We ran r2SCAN+rVV10 on a (01$\bar{1}$)-oriented surface of indium vanadate (space group No. 2) and found that its γ$_{surf}$ is 0.66 J/m².

We ran r²SCAN on a (01$\bar{1}$2)-oriented surface of Mo$_{6}$SbS$_{8}$ (space group No. 148) (S termination above half a plane of S and Mo) and found that its γ$_{surf}$ is 0.50 J/m².

When a (110)-oriented surface of ScZrRuFe (space group No. 216) (4.5 Å film) is calculated with MACE-MPA-0 (machine-learned potential), the γ$_{surf}$ is 1.62 J/m².

When the (100) surface of RbK2OsO4 (space group I-4m2) (15.8 Å film) is calculated with rMS-RPBEl (remark: doubtful: it includes the strain energy of another functional's geometry), the γ$_{surf}$ is 0.38 J/m².

We ran r²SCAN on a (10$\bar{1}$0)-oriented surface of Er$_{5}$NiPb$_{3}$ (space group No. 193) (Pb termination above Er) and found that its γ$_{surf}$ is 1.02 J/m².

We ran r²SCAN on the (021) surface of Cu2O (space group Cmcm) (ending in half a plane of Cu over Cu and O) and found that its γ$_{surf}$ is 0.40 J/m².

When a (0001)-oriented surface of MAX-phase V$_{2}$GeC is calculated with r²SCAN, the γ$_{surf}$ is 2.17 J/m².

When a (100)-oriented surface of half-Heusler YNiBi (no spin) is calculated with r2SCAN+rVV10, the γ$_{surf}$ is 1.40 J/m².